Calculated properties

LDA (VWN) run on rhombohedral PtZr2S3Se3 (R3, no. 146) finished: computed smallest direct gap = 1.109 eV
HSEsol run on rhombohedral ZrSn2N4 (R3m, no. 160) finished: computed smallest direct gap = 1.953 eV
GW (G0W0@r²SCAN) run on Pb4SnS5 (R-3m), +2.25% shear strain between [11-20] and [1-100] finished: computed smallest direct gap = 0.419 eV
HSE06@PBE run on hexagonal K3Bi (P6_3/mmc, no. 194), at the lattice parameters of K3Sb finished: computed smallest direct gap = 0.705 eV